Task: estimate the r²SCAN result for tetragonal Ni₅PdSbTe₂ (I4mm, no. 107).
Answer: energy above hull (E_hull) 32 meV/atom, cohesive energy (E_coh) 4.00 eV per atom, electronic density of states at the Fermi level N(E_F) 0.50 per eV per atom, unenhanced Sommerfeld coefficient γ 10.53 mJ/(mol K²), mass density 8.87 g/cm3 and ΔE_f with SOC -0.169 eV per atom

Q: What does PBEsol+DMFT give for hexagonal TaW₄MoN₆ (P6̄m2, no. 187) (+1.5% biaxial strain in the (11-20) plane)?
A: The electronic specific heat coefficient is 14.70 mJ/(mol K²).

Task: estimate the r²SCAN result for apatite-type Sr₅(AsO₄)₃Cl.
Answer: vibrational entropy at 50 K 52 J/(mol K), vibrational entropy at 100 K 168 J/(mol K), vibrational entropy at 200 K 368 J/(mol K), vibrational entropy at 298 K 519 J/(mol K), vibrational entropy at 600 K 836 J/(mol K) and vibrational entropy at 1000 K 1090 J/(mol K)

Q: What does r²SCAN give for cubic TiCr₂ (Fd3̄m, no. 227)?
A: The energy above hull (E_hull) is 82 meV/atom, the cohesive energy (E_coh) is 3.80 eV per atom, the electronic density of states at the Fermi level N(E_F) is 0.46 per eV per atom, the unenhanced Sommerfeld coefficient γ is 3.27 mJ/(mol K²) and the mass density is 6.35 g/cm3.